With HSE, we obtain for triclinic La₃NiSiS₇ in P1 a theoretical Eg (direct) of 2.23 eV.

With r²SCAN, we obtain for BaPt2P3 in P21/c a theoretical Eg (direct) of 0.58 eV and a theoretical SOC-corrected band gap of 0.17 eV.

With HSE, we obtain for Ca3Fe2Hf2SiO12 in I41/acd a theoretical Eg (direct) of 4.37 eV and a theoretical SOC-corrected band gap of 4.36 eV.

Calculations on monoclinic GeSi₂O₆ in C2 with HSE yield a theoretical Eg (direct) of 6.96 eV.

With HSE, we obtain for cubic LiEuF₃ in Pm-3m a theoretical Eg (direct) of 3.53 eV.

Calculations on AuCr2HS4 in P-6m2 with HSE yield a theoretical Eg (direct) of 2.96 eV and a theoretical SOC-corrected band gap of 2.11 eV.

Calculations on monoclinic sodium carbonate in C2/m with GW (G0W0@r2SCAN) yield a theoretical Eg (direct) of 8.06 eV, a quasiparticle renormalization factor Z at the VBM of 0.81 and a Z factor at the conduction band edge of 0.88.

Calculations on monoclinic GeMoO₄ in C2/m with HSE yield a theoretical Eg (direct) of 1.71 eV.

With HSE, we obtain for tetragonal AgGa₅Se₄S₄ in P-42m a theoretical Eg (direct) of 1.82 eV and a theoretical SOC-corrected band gap of 1.49 eV.

With HSE, we obtain for tetragonal dicalcium manganate in I4/mmm a theoretical Eg (direct) of 2.56 eV.

With HSE, we obtain for trigonal Rb₃NaPu₂O₉ in P-3m1 a theoretical Eg (direct) of 2.80 eV.

Calculations on trigonal silver ferricyanide in P-31m with r²SCAN yield a theoretical Eg (direct) of 0.68 eV.